Computed values

When MgCu4O5 (R3m, rhombohedral) is calculated with DFT-PBE, the conventional cell volume (hexagonal axes) is 352.7 Å³, the number of formula units Z is 3 and the volume per atom is 11.76 Å³. We ran SevenNet-l3i5 (machine-learned potential) on MgNb2O6 (P-31m, trigonal) and found that its cell volume is 109.6 Å³, its number of atoms in the cell is 9 and its volume per atom is 12.17 Å³. When CsLiSe (P4/nmm, tetragonal) is calculated with DFT (LDA), the cell volume (6 atoms) is 160.1 Å³ and the volume per atom is 26.69 Å³. When AlSiAs3 (Pnma) is calculated with DFT-r2SCAN, the conventional cell volume (20 atoms) is 407.6 Å³. We ran HSE03+SOC on BaIn6Al2 (P4/mmm, tetragonal) and found that its volume of the conventional unit cell is 242.1 Å³ and its number of formula units Z is 1. When La2SnO5 (P21/c, monoclinic) is calculated with r2SCAN+rVV10, the conventional cell volume is 438.1 Å³ and the number of atoms in the cell is 32. When ordered GaP0.5Sb0.5 (P-4m2, tetragonal) is calculated with PET-MAD-S 1.6+D3(BJ) (machine-learned potential), the volume of the conventional unit cell (8 atoms) is 191.3 Å³ and the volume per atom is 23.91 Å³. When AlP (P-6m2, hexagonal) is calculated with DFT (LDA), the unit cell volume (2 atoms) is 32.30 Å³. We ran DFT-PBEsol on MnCoNi2 (Pmmm, orthorhombic) and found that its unit cell volume (4 atoms) is 42.62 Å³ and its volume per atom is 10.66 Å³. We ran r2SCAN+D3(BJ)-ATM on rutile SnO2 (P42/mnm) and found that its volume of the conventional unit cell is 72.17 Å³ and its number of formula units Z is 2. We ran r2SCAN+U on CaFe4O6 (Cmcm, orthorhombic) and found that its unit-cell volume is 466.8 Å³ and its number of atoms in the cell is 44. We ran DFT-PBEsol on HgMg3S3Te (R3m, rhombohedral) and found that its volume of the conventional unit cell (hexagonal axes) is 610.4 Å³, its number of formula units Z is 3 and its volume per atom is 25.43 Å³.